Computed values

tetragonal Pd<sub>2</sub>HfSi<sub>2</sub> (I4/mmm); DFT (PBEsol); unit cell volume: 153.8 Å³; number of atoms in the cell: 10